Computed values

## Cl1 In1 S4 Sb2 in C2/m
r2SCAN+rVV10 and r2SCAN results
mean longitudinal optical phonon energy: 26 meV

## SrCrO4 in P21/c
r²SCAN results
mean longitudinal optical phonon energy: 39 meV

## B1 Ga7 N8 in Cm
r²SCAN results
mean longitudinal optical phonon energy: 91 meV

## potassium gallium hydride in Pnma
r²SCAN results
mean longitudinal optical phonon energy: 38 meV